When W4Si3Ge5 [Imm2] is calculated with PBEsol, the unit cell volume is 343.8 Å³ and the number of atoms in the cell is 24. When LuZn2 [Imma] is calculated with r²SCAN, the unit cell volume (12 atoms) is 222.0 Å³. When BeAg2TiSe4 [I-4] is calculated with r²SCAN, the unit cell volume (Z = 2) is 373.0 Å³. We ran r²SCAN on BeAs2 [C2/c] and found that its unit cell volume (48 atoms) is 909.3 Å³. When 3R-MoSe2 is calculated with LDA, the unit cell volume (hexagonal axes) is 175.2 Å³ and the number of formula units Z is 3. When CuAl3 [P4/mmm] is calculated with EAM (force field), the unit cell volume (4 atoms) is 62.20 Å³. When AuAlSe2 [P3m1] is calculated with MACE-MPA-0 (machine-learned potential), the unit cell volume is 102.1 Å³ and the number of formula units Z is 1. When Zr3Fe2Cu [P4/mmm] is calculated with PBEsol (remark: doubtful), the unit cell volume (Z = 1) is 94.84 Å³. When NaAgGa2O4 [P21] is calculated with r²SCAN, the unit cell volume (Z = 2) is 213.8 Å³. When CuAuIn3 [P2/m] is calculated with MACE-MPA-0 (machine-learned potential), the unit cell volume is 221.5 Å³ and the number of formula units Z is 2. When Cs2KHF2 [I4/mmm] is calculated with r²SCAN+rVV10, the unit cell volume (Z = 2) is 300.5 Å³. We ran PBEsol on Heusler Co2MnGa [Fm-3m] and found that its unit cell volume is 178.8 Å³ and its number of formula units Z is 4.